DFT results

formula & space group & functional & result \\
\hline
tetragonal SnGe₂Si₅ & I-42m, No. 121 & vdW-DF-C09 & volume of the unit cell 366.4 Å³; number of formula units Z 2; volume per atom 22.90 Å³ \\
orthorhombic intermetallic MnPd₈Zn₂ & Immm, No. 71 & r2SCAN meta-GGA & volume of the unit cell (Z = 2) 330.2 Å³ \\
L21 VRu₂Ge & - & r²SCAN+rVV10 & volume of the unit cell (16 atoms) 212.6 Å³ \\
tetragonal SnSr₂GeO₆ & I4/m, No. 87 & r2SCAN meta-GGA & volume of the unit cell 242.0 Å³; number of formula units Z 2 \\
cubic SrSnO3 & Pm-3m & DFT (PBEsol) & volume of the unit cell 67.21 Å³; number of atoms in the cell 5; volume per atom 13.44 Å³ \\
trigonal thallium lithium titanium chloride Tl₂LiTiCl₆ & P-3m1, No. 164 & SevenNet-0 (machine-learned potential) & volume of the unit cell (10 atoms) 276.0 Å³; volume per atom 27.60 Å³ \\
orthorhombic potassium lithium yttrium selenide KLiY₂Se₄ & Cmcm, No. 63 & r²SCAN+rVV10 & volume of the unit cell 826.9 Å³; number of formula units Z 4 \\
tetragonal lead hafnium oxide PbHfO₃ & P4mm, No. 99 & PET-OMat-S (machine-learned potential) & volume of the unit cell 72.53 Å³; number of atoms in the cell 5; volume per atom 14.51 Å³ \\
tetragonal intermetallic CoPd₂Ni & P4/mmm, No. 123 & DFT-LDA & volume of the unit cell 49.18 Å³; number of formula units Z 1; volume per atom 12.29 Å³ \\
monoclinic NaK₃N₄I₂ & Cm, No. 8 & HSE06 hybrid DFT & volume of the unit cell 583.4 Å³; number of formula units Z 2 \\
Mo2TiN3 & P-6m2 & PET-OMat-S (machine-learned potential) & volume of the unit cell 60.09 Å³; number of formula units Z 1 \\
ZnSnN2 & R3m & DFT-LDA & volume of the unit cell (hexagonal axes) 158.0 Å³; number of atoms in the cell 12; volume per atom 13.17 Å³ \\
CuAl2-type Sn₂Fe & - & r2SCAN meta-GGA & volume of the unit cell (12 atoms) 230.6 Å³ \\
monoclinic nickel aluminum zirconium nitride Ni₂AlZr₂N₅ & Pc, No. 7 & r2SCAN meta-GGA & volume of the unit cell (Z = 8) 865.6 Å³ \\
monoclinic intermetallic Mg₄Y₃Cu₂ & C2/m, No. 12 & DFT (PBEsol) & volume of the unit cell 414.1 Å³; number of formula units Z 2; volume per atom 23.00 Å³ \\
monoclinic barium copper silver oxide Ba₂Cu₃AgO₄ & C2/m, No. 12 & DFT (PBEsol) & volume of the unit cell (20 atoms) 332.4 Å³ \\